First-principles data

Q: What does PBEsol give for AuCu3-type YPt3?
A: The unit-cell volume is 67.04 Å³, the number of atoms in the cell is 4 and the volume per atom is 16.76 Å³.